Calculated properties

At the r2SCAN with HSE06 band edges level, a native O interstitial in tetragonal KNa₂O₂H in I4mm, tetragonal (in the growth limit that most favours this defect) (remark: further charges may be stable) shows a defect formation energy with EF halfway between the VBM and CBM of 0.90 eV. According to r2SCAN with HSE06 band edges, interstitial O in hexagonal Y2O2S in P-3m1 (in the growth that favours it most) has a defect formation energy with EF halfway between the VBM and CBM of 1.22 eV. According to r2SCAN with HSE06 band edges, B substituting for C in tetragonal CaC₂ (calcium dicarbide) in I4/mmm, tetragonal (in the growth limit that most favours this defect) has a defect formation energy with EF halfway between the VBM and CBM of -0.14 eV. At the r2SCAN with HSE06 band edges level, H in an interstitial position in orthorhombic Na₂RbBO₃ in Pmmn, orthorhombic (in the growth limit that most favours this defect) shows a defect formation energy with EF halfway between the VBM and CBM of 1.79 eV.